{"compound": "Ba4CaSn3O12", "space_group": "Im-3m", "method": "DFT-r2SCAN", "electric field gradient asymmetry η at the tin nucleus": 0.00}